ScHfNi2H6 (Amm2) was studied in PBEsol, quasi-harmonic to first order, where its DFT-PBEsol average linear TEC in the range 300–1000 K equals 13.6 ×10⁻⁶ K⁻¹, its average linear thermal expansion coefficient at room temperature (PBEsol) equals 9.4 ×10⁻⁶ K⁻¹ and its GGA-PBEsol mean Grüneisen coefficient at room temperature equals 1.47.
CeRuC2 (Cmcm) was studied in PBEsol, quasi-harmonic to first order, where its DFT-PBEsol average linear TEC in the range 300–1000 K equals 7.5 ×10⁻⁶ K⁻¹, its average linear thermal expansion coefficient at room temperature (PBEsol) equals 6.3 ×10⁻⁶ K⁻¹, its GGA-PBEsol mean Grüneisen coefficient at room temperature equals 1.34 and its isochoric thermal pressure coefficient at room temperature calculated with the PBEsol functional equals 3.35 MPa/K.
Zr5Pb3Ge (P6_3/mcm) was studied in PBEsol, quasi-harmonic to first order, where its DFT-PBEsol average linear TEC in the range 300–1000 K equals 10.2 ×10⁻⁶ K⁻¹, its average linear thermal expansion coefficient at room temperature (PBEsol) equals 9.8 ×10⁻⁶ K⁻¹, its GGA-PBEsol mean Grüneisen coefficient at room temperature equals 1.73 and its isochoric thermal pressure coefficient at room temperature calculated with the PBEsol functional equals 3.24 MPa/K.
Fe4ZnB4 (Pmmn) was studied in PBEsol, quasi-harmonic to first order, where its DFT-PBEsol average linear TEC in the range 300–1000 K equals 11.1 ×10⁻⁶ K⁻¹, its average linear thermal expansion coefficient at room temperature (PBEsol) equals 9.6 ×10⁻⁶ K⁻¹, its GGA-PBEsol mean Grüneisen coefficient at room temperature equals 1.55 and its isochoric thermal pressure coefficient at room temperature calculated with the PBEsol functional equals 5.85 MPa/K.